Calculated properties

Within DFT (PBEsol), Sn2Ge2STe3 (space group R3m) (+3% biaxial strain in the (0001) plane) is found to have an E_strain of 12.08 meV/atom and a half-trace of the in-plane stress tensor (compression negative) of 2.346 GPa. magnesium oxide (MgO) (under uniaxial strain of +2% in the [001] direction, other dimensions fixed) was studied in rigid-ion Morse (force field), where its E_strain equals 3.211 meV/atom and its uniaxial tensile stress (negative in compression) equals 5.165 GPa. Within DFT (PBEsol), zirconium molybdate (ZrMo2O8) (space group C2/c) (-1% [100] uniaxial strain) is found to have an E_strain of 0.360 meV/atom and a uniaxial tensile stress (negative in compression) of -0.831 GPa. Within DFT (PBEsol), KNaMg2Si4O10F2 (space group C2/m) (-4.5% uniaxial strain along [100]) is found to have an E_strain of 15.25 meV/atom and a uniaxial tensile stress (negative in compression) of -8.601 GPa. Within PET-OMat-S (machine-learned potential), the lanthanum cobalt germanide LaCoGe3 (space group I4mm) ((001)-plane biaxial strain: +2%) is found to have an E_strain of 8.410 meV/atom and a half-trace of the in-plane stress tensor (compression negative) of 3.387 GPa. Within PET-OMat-S (machine-learned potential), BaEuCu2Se2F2 (space group P4mm) (+2% biaxial strain in the (001) plane, other dimensions held) is found to have an E_strain of 6.321 meV/atom and a half-trace of the in-plane stress tensor (compression negative) of 2.474 GPa. Within PET-OMAD-S (machine-learned potential), intermetallic RuPt2Al4 (space group R-3m) (-2% [0001] uniaxial strain) is found to have an E_strain of 4.588 meV/atom and a uniaxial tensile stress (negative in compression) of -5.022 GPa. In2Ga2As3Sb (space group P3m1) ((0001)-plane biaxial strain: +0.5%) was studied in rev-vdW-DF2, where its E_strain equals 0.434 meV/atom and its half-trace of the in-plane stress tensor (compression negative) equals 0.532 GPa. Within r2SCAN+D3(BJ), the strontium calcium bromide Sr2CaBr6 (space group C2/m) (+0.75% [001] uniaxial strain) is found to have an E_strain of 0.144 meV/atom and a uniaxial tensile stress (negative in compression) of 0.236 GPa. Within PET-OMAD-S (machine-learned potential), the scandium gold germanide ScAuGe (space group F-43m) (+1.6% [111] uniaxial strain) is found to have an E_strain of 2.187 meV/atom and a uniaxial tensile stress (negative in compression) of 2.214 GPa. Ga2AlN3 (space group P3m1) (-1% biaxial strain in the (0001) plane) was studied in DFT (PBEsol), where its E_strain equals 3.445 meV/atom and its half-trace of the in-plane stress tensor (compression negative) equals -4.521 GPa. Pb4SnS4Se (space group R-3m) ((0001)-plane biaxial strain: +1%) was studied in GAM, where its E_strain equals 1.278 meV/atom and its half-trace of the in-plane stress tensor (compression negative) equals 0.752 GPa. GaAl2BP4 (space group R3m) ((0001)-plane biaxial strain: -2.4%) was studied in DFT (PBEsol), where its E_strain equals 13.36 meV/atom and its half-trace of the in-plane stress tensor (compression negative) equals -5.086 GPa. Within DFT (PBEsol), Hf2CN4 (space group P-3m1) ((0001)-plane biaxial strain: +3%) is found to have an E_strain of 20.02 meV/atom and a half-trace of the in-plane stress tensor (compression negative) of 8.604 GPa. the gallium aluminum arsenide GaAl3As4 (space group P-43m) (+3% equibiaxial strain in (001), other strain components zero) was studied in r2SCAN meta-GGA, where its E_strain equals 20.32 meV/atom and its half-trace of the in-plane stress tensor (compression negative) equals 4.506 GPa. Within DFT (PBEsol), the potassium thallium chloride K2TlCl3 (space group Immm) (+1.5% equibiaxial strain in (100), other strain components zero) is found to have an E_strain of 1.924 meV/atom and a half-trace of the in-plane stress tensor (compression negative) of 0.640 GPa. the magnesium copper hafnium telluride MgCu2HfTe4 (space group I-42m) ((001)-plane biaxial strain: -2%) was studied in PET-OMAD-S (machine-learned potential), where its E_strain equals 3.141 meV/atom and its half-trace of the in-plane stress tensor (compression negative) equals -0.879 GPa. Within rigid-ion Morse (force field), θ-alumina (space group C2/m) ((001)-plane biaxial strain: +2%) is found to have an E_strain of 7.923 meV/atom and a half-trace of the in-plane stress tensor (compression negative) of 7.216 GPa. Within MACE-MPA-0 (machine-learned potential), Ti3IrCo2 (space group P-3m1) (+2% uniaxial strain along [1-100]) is found to have an E_strain of 1.981 meV/atom and a uniaxial tensile stress (negative in compression) of 2.241 GPa. Within SevenNet-l3i5+D3(BJ) (machine-learned potential), RhTeCl (space group C2/m) (+1.2% shear strain between [001] and [010]) is found to have an E_strain of 0.301 meV/atom and a shear stress component of 0.357 GPa. In2Zr2Se3S3 (space group Pm) ((001)-plane biaxial strain: +2%) was studied in HSE06 hybrid DFT (remark: doubtful), where its E_strain equals 5.039 meV/atom. Within r2SCAN+D4, carbon (C) (space group Fd-3m) (under uniaxial strain of +2.4% in the [111] direction, other dimensions fixed) is found to have an E_strain of 11.91 meV/atom and a uniaxial tensile stress (negative in compression) of 27.54 GPa. hafnon (hafnium silicate) ((100)-plane biaxial strain: -1%) was studied in PET-MAD-S 1.6 (machine-learned potential), where its E_strain equals 3.933 meV/atom and its half-trace of the in-plane stress tensor (compression negative) equals -5.923 GPa. the calcium magnesium antimonide CaMgSb (space group I4/mmm) (-1% [001] uniaxial strain) was studied in PET-OMat-S (machine-learned potential), where its E_strain equals 0.748 meV/atom and its uniaxial tensile stress (negative in compression) equals -0.884 GPa.